r2SCANh run on AgYPo2 (#227) (remark: doubtful: it includes the strain energy of another functional's geometry) finished: energy per atom referenced to the R-3m atomic arrangement = 0.494 meV per atom